Simulation summary

Calculations on Sr2VF6 (P21/c) with r2SCAN+U shifted to the HSE06 gap yield a refractive index at 589 nm (at 12° from c) of 1.50, a refractive index at 589 nm (at 45° from a) of 1.52 and a refractive index at 589 nm (along b) of 1.52.
Calculations on TaNb5AsSb5 (Imm2) with MACE-MPA-0 (machine-learned potential) yield a lowest optical phonon at the zone centre (negative if imaginary) of 45.79 cm⁻¹.